Compound & Space group & System & Theory & Result & measured \\
\hline
AlN$_2$Ta & P3m1, trigonal & - & GGA-PBEsol & single-crystal elastic constant C13 163.3 GPa; single-crystal elastic constant C33 419.8 GPa; single-crystal elastic constant C44 46.30 GPa; Drude plasma energy ħω_p averaged over directions 3.617 eV; Drude plasma frequency for light polarized in the basal plane 3.546 eV; ħω_p,c 3.756 eV & - \\
Cs$_2$F$_6$Te & P$\bar{3}$m1, trigonal & - & r²SCAN & formation energy -2.63 eV/atom & - \\
FeO$_6$SbV & P4$_2$nm, tetragonal & - & r²SCAN+U & B$_0$ 226 GPa & - \\
Bi$_2$CdO$_6$Ti & R3, rhombohedral & - & HSE & calculated band gap 3.94 eV & - \\
CsSb$_2$Zn & P4/nmm, tetragonal & - & GGA-PBE & theoretical density 5.17 g/cm³; decomposition energy ΔE$_d$ (compound minus competing phases) 44 meV atom⁻¹; cohesion energy 2.06 eV/atom; N(E$_F$) 0.35 per eV per atom & - \\
LuSiB3O8 & P21/c & - & r²SCAN & theoretical density 4.98 g/cm³; decomposition energy ΔE$_d$ (compound minus competing phases) 27 meV atom⁻¹; cohesion energy 6.82 eV/atom & - \\
Cs4PTe & P-3m1 & - & GGA-PBE & formation energy -0.62 eV/atom & - \\
CoGeHf & P$\bar{6}$2m, hexagonal & - & r²SCAN & formation energy -0.63 eV/atom & - \\
As$_3$Ga$_4$Sb & Pmm2, orthorhombic & - & HSE & calculated band gap 0.89 eV & GaAs0.75Sb0.25 (alloy, F-43m): band gap 1.08 eV (film, 300 K, photoemission) \\
Ag$_4$LuZn$_2$ & I4/mmm, tetragonal & - & r²SCAN & magnetic moment 0.00 μB/atom & - \\
zinc-doped GaAs with a dopant concentration of 10^18.2 cm⁻³, annealed at 475 °C after growth at 640 °C, an anion share of 0.4 and a hydrogen partial pressure of 10^−1 bar & - & - & r²SCAN & log10 of the hole concentration in cm⁻³ 18.16; supersaturation Δμ -0.839 eV & - \\
O$_5$Sr$_2$W & C2/c, monoclinic & spin-restricted & r²SCAN & theoretical density 6.72 g/cm³; cohesion energy 6.19 eV/atom & - \\